First-principles data

PET-MAD-S 1.6 (machine-learned potential) predicts that the (001) surface of Au8CuIn2 (Immm) (17.7 Å film) has a surface energy of 0.84 J m-2.

DFT (r2SCAN) predicts that a (100)-oriented Cs2RbScF6 surface (Fm-3m, no. 225) has a surface energy of 0.33 J m-2.